Ca5Y3S8 (space group R-3m); DFT-r2SCAN (remark: metallic, and in good metals electrons carry most of the heat); bulk over shear modulus: 1.47; longitudinal sound speed: 6.45 km/s; transverse sound speed: 3.85 km/s; mean sound speed: 4.27 km/s; Debye temperature: 452 K; minimum lattice thermal conductivity: 1.0 W/(m K)
Pd9CuBi2 (space group P4/mmm, tetragonal); DFT-r2SCAN; states at Fermi level with spin-orbit coupling: 0.69 per eV per atom
KNa2Au3SbAs (space group R3m, rhombohedral); DFT-PBEsol (remark: without LO-TO splitting); top optical phonon: 224 cm⁻¹
Ag2CuPS4 (space group I-4, tetragonal), free holes; r2SCAN+SOC; Seebeck coefficient at 900 K (doping 1e+18 per cm³): 822 μV/K; Seebeck coefficient at 900 K (doping 1e+19 per cm³): 625 μV/K; Seebeck coefficient at 900 K (doping 1e+20 per cm³): 427 μV/K; Seebeck coefficient at 900 K (doping 1e+21 per cm³): 232 μV/K
ZnMn2O6 (space group P-31m), at 600 K; r2SCAN+U; median speed (heat carriers along the worst direction): 1.8 km/s; median lifetime (heat carriers along the worst direction): 1.5 ps
OsIrAl3 (space group I4mm); DFT-r2SCAN; volume: 13.7 Å³ per atom
Rb4I3BrF4 (space group Amm2, orthorhombic); DFT-PBEsol; calculated band gap: 1.56 eV
CsMnGa2(PO4)3·2H2O (space group C2/c, monoclinic); r2SCAN+U; rms displacement along one axis at 0 K (Cs): 0.047 Å; rms displacement along one axis at 0 K (Mn): 0.046 Å; rms displacement along one axis at 0 K (Ga): 0.037 Å; rms displacement along one axis at 0 K (H): 0.143 Å; rms displacement along one axis at 0 K (P): 0.041 Å; rms displacement along one axis at 0 K (O): 0.062 Å
Ca2AlSbO6 (space group C2/m, monoclinic); SevenNet-0+D3(BJ) (machine-learned potential); shear modulus (Hill average): 75.07 GPa; Young's modulus (Hill average): 194.6 GPa; Poisson's ratio (Hill average): 0.296; longitudinal speed of sound in a polycrystal: 7.310 km/s; transverse speed of sound in a polycrystal: 3.933 km/s; elastic Debye temperature: 585.8 K
GaN (gallium nitride), interstitial N next to a Si dopant on a Ga site (N_i–Si_Ga); DFT-r2SCAN; transition level above valence band (+2/+1): 0.54 eV; transition level above valence band (+1/0): 1.28 eV
Nb2MoRu (space group P4/mmm, tetragonal); r2SCAN+rVV10; calculated band gap: 0.00 eV
alpha-gallium oxide (space group R-3c, rhombohedral), (11-20) surface plane, 10.0 Å film; DFT (LDA) (remark: doubtful: it includes the strain energy of another functional's geometry); surface energy: 1.98 J/m²
Hf2ZrNi4Bi2Sb2 (space group I-42m, tetragonal); DFT-r2SCAN; gap slope with pressure: 8.9 meV/GPa; calculated gap slope with log volume: -1.01 eV; calculated least direct gap slope with log volume: -0.93 eV; hydrostatic bulk modulus: 113 GPa
A-lanthanum oxide, interstitial O next to a Si dopant on a La site (O_i–Si_La); DFT-r2SCAN (remark: the host may rearrange around Si_La–O_i(-3)); transition level above valence band (-1/-3): 4.25 eV
HfTe2 (hafnium ditelluride) (space group P6_3mc, hexagonal); r2SCAN+rVV10; elastic constant (C11): 79.4 GPa; elastic constant (C12): 15.8 GPa; elastic constant (C13): 9.2 GPa; elastic constant (C33): 34.2 GPa; elastic constant (C44): 8.1 GPa
InGeNbO6 (space group P4_2nm, tetragonal); DFT-r2SCAN; largest Pockels coefficient: 5.54 pm/V; largest n3r: 64.1 pm/V; largest n3r over the permittivity along the field: 3.38 pm/V
CaNiSi2O6 (space group C2/c, monoclinic); r2SCAN+U; energy above hull: 0.0 meV/atom; density: 3.81 g/cm³
Ir2HfSi (space group Cmcm, orthorhombic); DFT-r2SCAN; states at Fermi level with spin-orbit coupling: 0.61 per eV per atom; cohesive energy with spin-orbit coupling: 6.85 eV/atom
P4ON6 (space group Pnnm, orthorhombic), Cl dopant on an O site (Cl_O); r2SCAN with HSE06 band edges; transition level above valence band (+1/0): 2.73 eV; transition level below conduction band (+1/0): 3.29 eV; transition level above valence band (0/-1): 2.92 eV; transition level below conduction band (0/-1): 3.10 eV
Eu6TeO12 (space group R-3, rhombohedral); DFT-r2SCAN; bulk modulus: 139 GPa
Ba3Zn5In2O11 (space group F-43m), electrons; r2SCAN+SOC; Seebeck coefficient at 900 K (doping 1e+18 per cm³): -476 μV/K; Seebeck coefficient at 900 K (doping 1e+19 per cm³): -282 μV/K; Seebeck coefficient at 900 K (doping 1e+20 per cm³): -114 μV/K
Hf3Au3Zn3Al2Ga (space group P-1, triclinic); DFT-r2SCAN; energy of formation: -0.41 eV per atom
Mn5RhIr4Pd (space group P4/nmm, tetragonal); DFT-r2SCAN; density: 13.77 g/cm³; energy above competing phases: 22 meV/atom; cohesive energy: 5.35 eV/atom; states at Fermi level: 0.57 per eV per atom
cubic Co2MnSi(110) on cubic Cu3NbSe4(110); r2SCAN+rVV10 (remark: this method failed a lab check: work of separation); work of separation: 1.43 J/m²
Ba3ScSb2O9 (space group P-3m1, trigonal); DFT-r2SCAN; field gradient Vzz (Sc): -0.29 ×10²¹ V/m²; field gradient's asymmetry (Sc): 0.00; quadrupole coupling size (Sc): 1.56 MHz; highest NQR line (Sc): 0.334 MHz; field gradient Vzz (Sb): -4.06 ×10²¹ V/m²; field gradient's asymmetry (Sb): 0.00
ordered MgHf0.5Zr0.5 (space group P2_1/m, monoclinic); DFT-r2SCAN; field gradient Vzz (Hf): 15.8 ×10²¹ V/m²; field gradient's asymmetry (Hf): 0.09; quadrupole coupling size (Hf): 1288 MHz; highest NQR line (Hf): 276 MHz; field gradient Vzz (Zr): 6.79 ×10²¹ V/m²; field gradient's asymmetry (Zr): 0.36
Mn2ZnC (space group R3m, rhombohedral); DFT-r2SCAN; colour CIELAB (L*): 75; colour CIELAB (a*): 0.00; colour CIELAB (b*): 3; colour CIELAB (C*): 3
ordered Hf0.25Ti0.75N (space group Pm-3m, cubic); DFT-r2SCAN; volume: 10.1 Å³ per atom
ErIrSn (space group P-62m); DFT-r2SCAN; resistivity times mean free path along worst axis: 25.5 ×10⁻¹⁶ Ω m²
Ac3Ga2CrO9 (space group P-3m1); DFT-HSE06; calculated band gap: 4.61 eV
Hg2In2Se3 (space group R-3m, rhombohedral); r2SCAN+rVV10; energy of formation: -0.45 eV per atom
K2TeCl4Br2 (space group I4/mmm, tetragonal); DFT-HSE06; calculated band gap: 2.91 eV